Simulation summary

orthorhombic FrBCl₄ in #31 / r²SCAN+rVV10 shifted to the HSE06 gap / RI (long-wavelength limit): 1.64 / high-frequency dielectric constant: 2.68 / refractive index at 589 nm: 1.65 / birefringence Δn at long wavelengths: 0.016 / optical birefringence at 589 nm: 0.017 / Abbe no.: 54
triclinic C₅H₆AgClN₄O₆ in #2 / r²SCAN+rVV10 shifted to the HSE06 gap / RI (long-wavelength limit): 1.74 / high-frequency dielectric constant: 3.04 / refractive index at 589 nm: 1.78 / birefringence Δn at long wavelengths: 0.356 / optical birefringence at 589 nm: 0.392 / Abbe no.: 31
monoclinic AuAgH₂F₈ in #12 / r²SCAN+rVV10 shifted to the HSE06 gap / RI (long-wavelength limit): 1.98 / high-frequency dielectric constant: 3.90 / birefringence Δn at long wavelengths: 0.697 / optical birefringence at 589 nm: 3.384 / direct absorption onset at α = 1 μm⁻¹: 1.99 eV
monoclinic Ca₄NdO₁₀B₃ in #8 / r²SCAN shifted to the HSE06 gap / RI (long-wavelength limit): 1.72 / high-frequency dielectric constant: 2.95 / refractive index at 589 nm: 1.74 / birefringence Δn at long wavelengths: 0.028 / optical birefringence at 589 nm: 0.028 / Abbe no.: 57
orthorhombic NbTlOCl₄ in #61 / r²SCAN+rVV10 shifted to the HSE06 gap / RI (long-wavelength limit): 2.08 / high-frequency dielectric constant: 4.34 / refractive index at 589 nm: 2.21 / birefringence Δn at long wavelengths: 0.161 / optical birefringence at 589 nm: 0.258 / Abbe no.: 9.0
monoclinic CoLiNaO₃ in #15 / r²SCAN+U shifted to the HSE06 gap / RI (long-wavelength limit): 2.24 / high-frequency dielectric constant: 5.04 / refractive index at 589 nm: 2.56 / birefringence Δn at long wavelengths: 0.479 / optical birefringence at 589 nm: 0.479 / direct absorption onset at α = 1 μm⁻¹: 2.34 eV
C11H18Cl3N2NbO2 in P-1 / r²SCAN+rVV10 shifted to the HSE06 gap / RI (long-wavelength limit): 1.82 / high-frequency dielectric constant: 3.30 / refractive index at 589 nm: 1.89 / birefringence Δn at long wavelengths: 0.344 / optical birefringence at 589 nm: 0.437 / direct absorption onset at α = 1 μm⁻¹: 3.65 eV
Cs2ZrIBr5 in I4mm / r²SCAN+rVV10 shifted to the HSE06 gap / RI (long-wavelength limit): 1.95 / high-frequency dielectric constant: 3.80 / refractive index at 589 nm: 2.03 / birefringence Δn at long wavelengths: 0.033 / optical birefringence at 589 nm: 0.051 / Abbe no.: 14